DFT results

We ran r2SCAN on YZrNi2 [Amm2, #38] and found that its volume is 18.1 Å³/atom.